crystal  symmetry  functional  result
C40H32N2O4  P-1  r2SCAN+rVV10  volume of the conventional unit cell (78 atoms) 733.2 Å³
CaIrO3-type gallium sesquioxide  Cmcm  GFN1-xTB (tight binding)  volume of the conventional unit cell 205.7 Å³; number of atoms in the cell 20
As1 Na1 S1 Se1  R3m  DFT (PBE)  volume of the conventional unit cell (hexagonal axes, 12 atoms) 264.8 Å³
Ga2 In2 P3 Sb1  Cmm2  MACE-MPA-0 (machine-learned potential)  volume of the conventional unit cell 413.4 Å³; number of formula units Z 2